Computed values

compound & space group & method & unit-cell parameter a [Å] & lattice parameter b [Å] & lattice parameter c [Å] & mass per unit volume [g cm⁻³] & ⟨dNN⟩ [Å] & ∠(a, c) of the conventional cell [degrees] \\
\hline
CsPdBr3 & C2/m & HSE06 & 7.739 & 10.95 & 9.474 & 3.993 & 2.692 & 96.84 \\